CsGd$_2$Ag$_3$Se$_5$ (space group Cmcm) / r2SCAN+rVV10 (remark: without LO-TO splitting) / highest-frequency Γ mode without LO–TO splitting 190 cm⁻¹
ZnInSnSe4 (space group Imma) / r2SCAN+rVV10 / absorption cross section per particle volume (C$_{abs}$/V) for a small sphere immersed in water, 400 to 700 nm 5.2 μm²/μm³ / absorption cross section per particle volume (C$_{abs}$/V) for a small sphere immersed in water, 700 to 1350 nm 3.3 μm²/μm³
Be2PN3 (space group Cmc21), interstitial Be / HSE06 hybrid DFT / (2+/0) transition level above the valence band 4.15 eV / (2+/0) transition level below the conduction band 2.18 eV / (0/1-) acceptor level above the valence band 5.66 eV / (0/1-) acceptor level below the conduction band 0.67 eV
MgMn$_2$Hg$_2$Te$_5$ (space group Imm2), using the MgCd$_2$Hg$_2$Te$_5$ cell parameters / r2SCAN meta-GGA / magnetization M 1.00 Bohr magnetons per atom
stannite-type copper zinc germanium selenide, at 2 GPa / r2SCAN meta-GGA / change in cell volume -2.699 %
nickel monoaluminide (space group C2/m) / r2SCAN meta-GGA / Ni 3d contribution to N(E$_F$) in states per eV per Ni atom 0.41 / Al 3p contribution to N(E$_F$) in states per eV per Al atom 0.23
Ni$_{14}$PtCu (space group Amm2) / r2SCAN meta-GGA / Fermi-level density of states g(E$_F$) in the presence of SOC 1.10 per eV per atom / E$_{coh}$ (SOC) 4.55 eV atom⁻¹
CuAsSe4 (space group C2/m) / PBEsol+DMFT / long-time d-shell moment in the paramagnet (maximum over sites) 0.007 Bohr magnetons / highest instantaneous on-site magnetic moment of the d electrons 0.311 Bohr magnetons / QP mass enhancement 1.000
Ta$_3$Re$_2$ (space group I4/mmm) / r2SCAN meta-GGA / volumetric mass density 18.42 g cm⁻³ / atomization energy per atom 8.16 eV atom⁻¹ / total density of states (TDOS) at E$_F$ 0.238 per eV per atom
GaIn$_4$As$_3$P$_2$ (space group R3m) / r2SCAN meta-GGA / enthalpy of formation -0.37 eV atom⁻¹
Sc$_4$SeS$_4$ (space group C2/m) / r2SCAN meta-GGA / second-order elastic constant C$_{46}$ -9.9 GPa
BaBi3Fe3TiO12 (space group R3) / HSE06, on the structure from r2SCAN+U, of the electrons alone, at long wavelengths / double refraction 0.132 / refr. index 2.410